Computed values

crystal & symmetry & theory & ⟨ε_2^inter⟩ (λ = 800–2500 nm) & average C_abs/V of a small sphere in water (λ = 700–1350 nm) [μm² per μm³] & average C_abs/V of a small sphere in water (λ = 400–700 nm) [μm² per μm³] \\
\hline
Ni2Ir2Pt & I4/mmm & r2SCAN & 88.3 & 2.0 & 9.9 \\
HfZr4C4 & I4/m & r2SCAN & 19.3 & 6.0 & 16.0 \\